First-principles data

r2SCAN predicts that Ba₃Ge₂B₆O₁₆ in P-1 has a maximum phonon frequency of 1439 cm^-1, an ωLO,max at Γ of 1429 cm^-1, an arithmetic mean of the phonon frequencies of 533 cm^-1, a Debye temp. (from avg. phonon frequency) of 1022 K, a width of the largest phonon bandgap of 102 cm^-1 and a ZPVE of 99.1 meV atom⁻¹.